MgPd5 (P-62m)
functional: r2SCAN+rVV10
cell volume per atom: 14.9 Å^3/atom

VW (Pm-3m)
functional: DFT (r2SCAN)
cell volume per atom: 14.4 Å^3/atom

Ga3Al3As4Sb2 (P3m1)
functional: SCAN+rVV10
cell volume per atom: 24.8 Å^3/atom

Ti10CoSnSb4 (I422)
functional: DFT (r2SCAN)
cell volume per atom: 17.9 Å^3/atom

K3RhClF5 (Cm)
functional: vdW-DF-cx
cell volume per atom: 20.3 Å^3/atom

PbS2 (lead(IV) sulfide) (I4/mcm)
functional: SCAN+rVV10
cell volume per atom: 23.4 Å^3/atom

Ca4MnFe3Si10O30 (P1)
functional: r2SCAN+U
cell volume per atom: 11.6 Å^3/atom

ScPd2Sb (Immm)
functional: PET-OMat-S (machine-learned potential)
cell volume per atom: 18.1 Å^3/atom

Ca2Al2O5 (Fmmm)
functional: DFT (r2SCAN)
cell volume per atom: 11.4 Å^3/atom

RbCa2PuCl8 (P2/m)
functional: r2SCAN+U
cell volume per atom: 31.2 Å^3/atom

NbCrMn (Imma)
functional: DFT (r2SCAN)
cell volume per atom: 13.9 Å^3/atom

NiCuBi2 (P-3m1)
functional: DFT-PBEsol
cell volume per atom: 19.8 Å^3/atom